Calculations on tetragonal RbK2CdBr5 [I4/mcm, No. 140] with r²SCAN+rVV10 yield an electrons per atom (filled shells, Br 4p) of 5.7 and a band centre from the valence band top (filled shells, Br 4p) of -1.57 eV.
With r2SCAN meta-GGA, we obtain for orthorhombic Sr2Au3P [Fmmm, No. 69] an electrons per atom (filled shells, Au 5d) of 9.8, a band centre from the Fermi level (filled shells, Au 5d) of -4.86 eV, an electrons per atom (filled shells, P 3p) of 4.4 and a band centre from the Fermi level (filled shells, P 3p) of -3.26 eV.
With r2SCAN meta-GGA, we obtain for Pd2SnSi [P21/m] an electrons per atom (filled shells, Pd 4d) of 9.3, a band centre from the Fermi level (filled shells, Pd 4d) of -4.09 eV, an electrons per atom (filled shells, Sn 5s) of 1.5, a band centre from the Fermi level (filled shells, Sn 5s) of -7.62 eV, an electrons per atom (filled shells, Sn 5p) of 2.5 and a band centre from the Fermi level (filled shells, Sn 5p) of -3.62 eV.
Calculations on Sc2Cr4Ni3C3 [C2/c] with r2SCAN meta-GGA yield an electrons per atom (filled shells, Sc 3d) of 1.9, a band centre from the Fermi level (filled shells, Sc 3d) of -2.70 eV, an electrons per atom (filled shells, Cr 3d) of 5.1, a band centre from the Fermi level (filled shells, Cr 3d) of -2.57 eV, an electrons per atom (filled shells, Ni 3d) of 8.8 and a band centre from the Fermi level (filled shells, Ni 3d) of -2.10 eV.
Calculations on monoclinic Tl5Ce2F12 [C2/m, No. 12] with r²SCAN+U yield an electrons per atom (filled shells, Tl 6s) of 1.8, a band centre from the Fermi level (filled shells, Tl 6s) of -3.96 eV, an electrons per atom (filled shells, Tl 6p) of 0.4, a band centre from the Fermi level (filled shells, Tl 6p) of -4.59 eV, an electrons per atom (filled shells, Ce 5d) of 1.1 and a band centre from the Fermi level (filled shells, Ce 5d) of -5.29 eV.
With r²SCAN+rVV10, we obtain for tetragonal BaSr2BiN [P4/mmm, No. 123] an electrons per atom (filled shells, Ba 5p) of 5.9, a band centre from the Fermi level (filled shells, Ba 5p) of -13.49 eV, an electrons per atom (filled shells, Bi 6s) of 1.8, a band centre from the Fermi level (filled shells, Bi 6s) of -10.45 eV, an electrons per atom (filled shells, Bi 6p) of 4.8 and a band centre from the Fermi level (filled shells, Bi 6p) of -1.98 eV.
Calculations on cubic Sc7Hf [Fm-3m, No. 225] with r2SCAN meta-GGA yield an electrons per atom (filled shells, Sc 3d) of 1.8, a band centre from the Fermi level (filled shells, Sc 3d) of -0.85 eV, an electrons per atom (filled shells, Hf 5d) of 3.2 and a band centre from the Fermi level (filled shells, Hf 5d) of -0.92 eV.
With r2SCAN meta-GGA, we obtain for monoclinic Y2Ti4Si3N3 [C2/c, No. 15] an electrons per atom (filled shells, Y 4d) of 2.0, a band centre from the Fermi level (filled shells, Y 4d) of -3.15 eV, an electrons per atom (filled shells, Ti 3d) of 2.7, a band centre from the Fermi level (filled shells, Ti 3d) of -2.76 eV, an electrons per atom (filled shells, Si 3p) of 3.0 and a band centre from the Fermi level (filled shells, Si 3p) of -3.87 eV.
Calculations on monoclinic La2PtAg [P2_1/m, No. 11] with r2SCAN meta-GGA yield an electrons per atom (filled shells, La 5d) of 2.2, a band centre from the Fermi level (filled shells, La 5d) of -2.18 eV, an electrons per atom (filled shells, La 4f) of 0.2, a band centre from the Fermi level (filled shells, La 4f) of -2.24 eV, an electrons per atom (filled shells, Pt 5d) of 8.9 and a band centre from the Fermi level (filled shells, Pt 5d) of -3.54 eV.
With r²SCAN+rVV10, we obtain for monoclinic Na3La2NpTe6 [C2/m, No. 12] an electrons per atom (filled shells, Te 5s) of 1.7, a band centre from the valence band top (filled shells, Te 5s) of -10.30 eV, an electrons per atom (filled shells, Te 5p) of 4.7 and a band centre from the valence band top (filled shells, Te 5p) of -1.91 eV.
Calculations on monoclinic Ta2Ru2SbAs [Pm, No. 6] with r2SCAN meta-GGA yield an electrons per atom (filled shells, Ta 5d) of 3.8, a band centre from the valence band top (filled shells, Ta 5d) of -2.28 eV, an electrons per atom (filled shells, Ru 4d) of 7.5, a band centre from the valence band top (filled shells, Ru 4d) of -2.59 eV, an electrons per atom (filled shells, Sb 5s) of 1.4 and a band centre from the valence band top (filled shells, Sb 5s) of -10.36 eV.
With r2SCAN meta-GGA, we obtain for SrSc4Si5O17 [P21/m] an electrons per atom (filled shells, Sc 3d) of 1.1, a band centre from the valence band top (filled shells, Sc 3d) of -2.74 eV, an electrons per atom (filled shells, Si 3p) of 0.9, a band centre from the valence band top (filled shells, Si 3p) of -4.07 eV, an electrons per atom (filled shells, O 2p) of 5.1 and a band centre from the valence band top (filled shells, O 2p) of -2.38 eV.
With r2SCAN meta-GGA, we obtain for hexagonal Y3IrPt2Sn3 [P-62m, No. 189] an electrons per atom (filled shells, Y 4d) of 2.1, a band centre from the Fermi level (filled shells, Y 4d) of -2.62 eV, an electrons per atom (filled shells, Ir 5d) of 8.1, a band centre from the Fermi level (filled shells, Ir 5d) of -2.69 eV, an electrons per atom (filled shells, Pt 5d) of 9.0 and a band centre from the Fermi level (filled shells, Pt 5d) of -3.45 eV.
Calculations on triclinic BaV8O21 [P-1, No. 2] with r2SCAN meta-GGA yield an electrons per atom (filled shells, Ba 5p) of 5.9, a band centre from the valence band top (filled shells, Ba 5p) of -10.37 eV, an electrons per atom (filled shells, V 3d) of 2.9, a band centre from the valence band top (filled shells, V 3d) of -3.43 eV, an electrons per atom (filled shells, O 2p) of 4.7 and a band centre from the valence band top (filled shells, O 2p) of -2.53 eV.
With r2SCAN meta-GGA, we obtain for tetragonal La4Cu2O [I4/mmm, No. 139] an electrons per atom (filled shells, O 2p) of 4.7 and a band centre from the Fermi level (filled shells, O 2p) of -5.07 eV.
Calculations on monoclinic La3Pt4Ga7 [C2/m, No. 12] with r2SCAN meta-GGA yield an electrons per atom (filled shells, La 5d) of 2.2, a band centre from the Fermi level (filled shells, La 5d) of -2.94 eV, an electrons per atom (filled shells, La 4f) of 0.2, a band centre from the Fermi level (filled shells, La 4f) of -2.09 eV, an electrons per atom (filled shells, Pt 5d) of 8.9 and a band centre from the Fermi level (filled shells, Pt 5d) of -3.62 eV.
With r2SCAN meta-GGA, we obtain for tetragonal ZrIn [P4/mmm, No. 123] an electrons per atom (filled shells, Zr 4d) of 3.1, a band centre from the Fermi level (filled shells, Zr 4d) of -1.57 eV, an electrons per atom (filled shells, In 5s) of 1.1, a band centre from the Fermi level (filled shells, In 5s) of -6.16 eV, an electrons per atom (filled shells, In 5p) of 2.3 and a band centre from the Fermi level (filled shells, In 5p) of -2.78 eV.
Calculations on tetragonal Cs3Mg2H7 [I4/mmm, No. 139] with r2SCAN meta-GGA yield an electrons per atom (filled shells, Cs 5p) of 6.0, a band centre from the valence band top (filled shells, Cs 5p) of -7.62 eV, an electrons per atom (filled shells, H 1s) of 1.6 and a band centre from the valence band top (filled shells, H 1s) of -1.23 eV.
With r²SCAN+rVV10, we obtain for C14H12BrClN2O4 [P21] an electrons per atom (filled shells, C 2p) of 2.6, a band centre from the valence band top (filled shells, C 2p) of -5.04 eV, an electrons per atom (filled shells, H 1s) of 0.7, a band centre from the valence band top (filled shells, H 1s) of -5.52 eV, an electrons per atom (filled shells, O 2p) of 4.3 and a band centre from the valence band top (filled shells, O 2p) of -4.04 eV.
Calculations on Ca4Pt3Ge [Pmm2] with r2SCAN meta-GGA yield an electrons per atom (filled shells, Pt 5d) of 9.4, a band centre from the Fermi level (filled shells, Pt 5d) of -2.90 eV, an electrons per atom (filled shells, Ge 4s) of 1.7, a band centre from the Fermi level (filled shells, Ge 4s) of -8.65 eV, an electrons per atom (filled shells, Ge 4p) of 3.6 and a band centre from the Fermi level (filled shells, Ge 4p) of -2.55 eV.
With r2SCAN meta-GGA, we obtain for hexagonal Tl3LaTe2O9 [P6_3/mmc, No. 194] an electrons per atom (filled shells, La 4f) of 0.2, a band centre from the valence band top (filled shells, La 4f) of -2.15 eV, an electrons per atom (filled shells, Te 5s) of 0.7, a band centre from the valence band top (filled shells, Te 5s) of -9.31 eV, an electrons per atom (filled shells, Te 5p) of 1.3 and a band centre from the valence band top (filled shells, Te 5p) of -5.22 eV.
Calculations on E-Mg3Cr2Al18 with r2SCAN meta-GGA yield an electrons per atom (filled shells, Cr 3d) of 5.6, a band centre from the Fermi level (filled shells, Cr 3d) of -2.11 eV, an electrons per atom (filled shells, Al 3p) of 2.3 and a band centre from the Fermi level (filled shells, Al 3p) of -4.25 eV.
With r²SCAN+U, we obtain for KNa2LiFe2Ti2Si8O24 [Cc] an electrons per atom (filled shells, K 3p) of 6.0, a band centre from the valence band top (filled shells, K 3p) of -13.47 eV, an electrons per atom (filled shells, Fe 3d) of 6.2, a band centre from the valence band top (filled shells, Fe 3d) of -3.30 eV, an electrons per atom (filled shells, Ti 3d) of 1.9 and a band centre from the valence band top (filled shells, Ti 3d) of -4.92 eV.
Calculations on orthorhombic BaIn3Ga [Cmcm, No. 63] with r2SCAN meta-GGA yield an electrons per atom (filled shells, Ba 5p) of 5.9, a band centre from the Fermi level (filled shells, Ba 5p) of -14.22 eV, an electrons per atom (filled shells, In 5s) of 1.1, a band centre from the Fermi level (filled shells, In 5s) of -5.68 eV, an electrons per atom (filled shells, In 5p) of 2.2 and a band centre from the Fermi level (filled shells, In 5p) of -3.07 eV.